First-principles data

Formula	Symmetry	Theory	Result
NaTiVO₅	C2/c, no. 15	r²SCAN	mean Na Bader volume 8.7 Å3; mean Ti Bader volume 6.9 Å3; mean V Bader volume 7.4 Å3; mean O Bader volume 15.2 Å3
Fe₃CoP₄	Pm, no. 6	r²SCAN	mean Fe Bader volume 9.3 Å3; mean Co Bader volume 9.4 Å3; mean P Bader volume 13.3 Å3
Sr₂Zn₃Ga	Fmmm, no. 69	r²SCAN	mean Sr Bader volume 20.6 Å3; mean Zn Bader volume 26.3 Å3; mean Ga Bader volume 30.3 Å3
V5Cr6Al	Immm	r²SCAN	mean V Bader volume 11.8 Å3; mean Cr Bader volume 14.5 Å3; mean Al Bader volume 12.3 Å3
CmH₂Cl	P-3m1, no. 164	r2SCAN+rVV10	average QTAIM atomic volume of Cm 17.9 Å3; mean H Bader volume 7.3 Å3; mean Cl Bader volume 28.7 Å3
Er2Co2Al	Immm	r²SCAN	mean Er Bader volume 16.5 Å3; mean Co Bader volume 20.9 Å3; mean Al Bader volume 15.4 Å3
Ba₃Pd₂P₃	Cmcm, no. 63	r2SCAN+rVV10	mean Ba Bader volume 26.2 Å3; mean Pd Bader volume 22.4 Å3; mean P Bader volume 25.7 Å3
YScPdZn	F-43m, no. 216	r²SCAN	mean Y Bader volume 15.5 Å3; mean Sc Bader volume 12.4 Å3; mean Pd Bader volume 29.0 Å3; mean Zn Bader volume 23.6 Å3
FeNi₆Al₃	P2₁/m, no. 11	r²SCAN	mean Fe Bader volume 10.8 Å3; mean Ni Bader volume 14.4 Å3; mean Al Bader volume 5.7 Å3
Mn3Ta2S8	Pbam	r²SCAN	mean Mn Bader volume 11.2 Å3; mean Ta Bader volume 12.4 Å3; mean S Bader volume 25.4 Å3
TaNb2B2	P4/mbm	r²SCAN	mean Ta Bader volume 14.9 Å3; mean Nb Bader volume 13.2 Å3; mean B Bader volume 11.0 Å3
Rb₂AgHCl₆	P2₁/c, no. 14	r2SCAN+rVV10	mean Rb Bader volume 28.3 Å3; mean Ag Bader volume 17.6 Å3; mean H Bader volume 2.5 Å3; mean Cl Bader volume 30.9 Å3
La₃Ru₂Si₄	C2/m, no. 12	r²SCAN	mean La Bader volume 22.3 Å3; mean Ru Bader volume 21.7 Å3; mean Si Bader volume 20.5 Å3
Sc2Bi	I4/mmm	r²SCAN	mean Sc Bader volume 16.0 Å3; mean Bi Bader volume 42.5 Å3
LiBe₂AsH₂	P2₁/m, no. 11	r²SCAN	mean Li Bader volume 4.0 Å3; mean Be Bader volume 2.2 Å3; mean As Bader volume 41.3 Å3; mean H Bader volume 12.6 Å3
Mn₅Cr(PO₄)₆	P1, no. 1	r2SCAN+U	mean Mn Bader volume 8.7 Å3; mean Cr Bader volume 7.6 Å3; mean P Bader volume 2.8 Å3; mean O Bader volume 14.9 Å3
L21 Cu₂MnAl	-	r²SCAN	mean Cu Bader volume 15.8 Å3; mean Mn Bader volume 11.7 Å3; mean Al Bader volume 8.2 Å3
Ti2(PO4)3	R-3c	r²SCAN	mean Ti Bader volume 6.7 Å3; mean P Bader volume 2.8 Å3; mean O Bader volume 16.2 Å3
Sc2Ni2In	P4/mbm	r²SCAN	mean Sc Bader volume 11.0 Å3; mean Ni Bader volume 18.9 Å3; mean In Bader volume 24.5 Å3
C₁₀H₁₂N₂O₆S₂	P2₁/c, no. 14	r2SCAN+rVV10	mean C Bader volume 10.4 Å3; mean H Bader volume 3.9 Å3; mean O Bader volume 16.9 Å3; mean N Bader volume 12.6 Å3; mean S Bader volume 5.1 Å3
BiInO₃	Pcca, no. 54	r²SCAN	mean Bi Bader volume 20.1 Å3; mean In Bader volume 13.7 Å3; mean O Bader volume 14.8 Å3
AuO	I41/a	r²SCAN	mean Au Bader volume 18.5 Å3; mean O Bader volume 10.0 Å3
CaAg₃In₂	Cmcm, no. 63	r²SCAN	mean Ca Bader volume 16.1 Å3; mean Ag Bader volume 24.7 Å3; mean In Bader volume 24.0 Å3
NbIrZn₂	F-43m, no. 216	r²SCAN	mean Nb Bader volume 13.4 Å3; mean Ir Bader volume 21.5 Å3; mean Zn Bader volume 12.2 Å3
Ba3Zn2Ge4	C2/m	r²SCAN	mean Ba Bader volume 28.7 Å3; mean Zn Bader volume 21.0 Å3; mean Ge Bader volume 29.8 Å3
Mn₃Se₂S₄	P3m1, no. 156	r2SCAN+rVV10	mean Mn Bader volume 9.3 Å3; mean Se Bader volume 25.5 Å3; mean S Bader volume 23.4 Å3
Sc₅Ni₄Ga	P4/mmm, no. 123	r²SCAN	mean Sc Bader volume 11.1 Å3; mean Ni Bader volume 20.7 Å3; mean Ga Bader volume 23.9 Å3
CeIrPtSi₂	P4/nmm, no. 129	r²SCAN	mean Ce Bader volume 18.8 Å3; mean Ir Bader volume 21.6 Å3; mean Pt Bader volume 23.9 Å3; mean Si Bader volume 11.3 Å3
TiFeSn	Pnma	r²SCAN	mean Ti Bader volume 11.8 Å3; mean Fe Bader volume 15.2 Å3; mean Sn Bader volume 23.2 Å3
Cu2Au6Zn	P42/mnm	r²SCAN	mean Cu Bader volume 11.3 Å3; mean Au Bader volume 18.2 Å3; mean Zn Bader volume 10.6 Å3
Y2AgZn3	Fmmm	r²SCAN	mean Y Bader volume 16.5 Å3; mean Ag Bader volume 25.9 Å3; mean Zn Bader volume 21.4 Å3
HfTi5Mn4	P4/mmm	r²SCAN	mean Hf Bader volume 22.6 Å3; mean Ti Bader volume 11.3 Å3; mean Mn Bader volume 17.6 Å3